DFT results

crystal; symmetry; method; remark; result
CaLaMg₄Cu₄; #2; hybrid DFT (HSE06); -; "conventional cell volume 220.5 Å³; number of atoms in the cell 10"
Ba₃SrCu₂Se₄; #143; DFT (r2SCAN); -; volume of the conventional unit cell (80 atoms) 2429 Å³
antifluorite Rh₂P; -; DFT (r2SCAN); -; unit cell volume (Z = 4) 167.0 Å³
BeH₂; #122; hybrid DFT (HSE06); -; "unit-cell volume 97.20 Å³; number of atoms in the cell 12"
YHfIr₂Al; #119; DFT (r2SCAN); -; "unit cell volume 196.8 Å³; number of formula units Z 2"
TaPt₂Cu; #123; DFT (PBEsol); -; "cell volume V (Z = 1) 58.40 Å³; volume per atom 14.60 Å³"
CuSi₂N₃; #36; DFT (r2SCAN); -; volume of the unit cell (24 atoms) 237.6 Å³
Li₂FeO₂; #164; DFT (PBEsol); -; "unit-cell volume (Z = 1) 42.64 Å³; volume per atom 8.527 Å³"
ScCu₂Al₃; #191; PET-OMAD-S (machine-learned potential); -; "unit cell volume 92.79 Å³; number of formula units Z 1"
C15 LaPt₂; #227; rev-vdW-DF2; -; "unit-cell volume 476.6 Å³; number of formula units Z 8; volume per atom 19.86 Å³"
Cu₂HgGeSTe₃; #8; PET-MAD-S 1.6 (machine-learned potential); -; "volume of the conventional unit cell 421.3 Å³; number of formula units Z 2"
FeRhF₆; #148; DFT (r2SCAN); -; unit cell volume (hexagonal axes, Z = 3) 291.2 Å³
CoCu₅Pd₃; #44; MACE-MPA-0 (machine-learned potential); -; unit-cell volume (18 atoms) 238.0 Å³
PdMn₇; #225; DFT (r2SCAN); doubtful; "volume of the unit cell 480.7 Å³; number of formula units Z 4; volume per atom 15.02 Å³"
FeCoP₂; #11; DFT (r2SCAN); -; "unit cell volume (8 atoms) 89.44 Å³; volume per atom 11.18 Å³"
In₃Al₂AsSb₄; #8; DFT-LDA; -; "unit cell volume 601.7 Å³; number of atoms in the cell 20"
In2CTe; R3m; DFT (PBEsol); -; unit cell volume (hexagonal axes, Z = 3) 292.6 Å³
La₂Ag₂SiGa; #156; BEEF-vdW; -; volume of the unit cell (Z = 1) 148.0 Å³
Ga2Te3; I41md; DFT (r2SCAN); -; cell volume V (Z = 4) 713.2 Å³
BeSnAsP; #9; DFT (r2SCAN); -; "unit cell volume 336.3 Å³; number of atoms in the cell 16; volume per atom 21.02 Å³"
Al₄N₃P; #8; DFT (PBEsol); -; cell volume V (16 atoms) 201.6 Å³
BeAl₂SiN₄; #82; DFT (r2SCAN); -; "conventional cell volume (16 atoms) 149.8 Å³; volume per atom 9.360 Å³"
Al₆C₃As₂; #166; DFT (PBE); -; "volume of the conventional unit cell (hexagonal axes, 33 atoms) 504.2 Å³; volume per atom 15.28 Å³"
Li₂BeSnS₄; #82; MACE-MPA-0 (machine-learned potential); -; unit cell volume (Z = 2) 319.0 Å³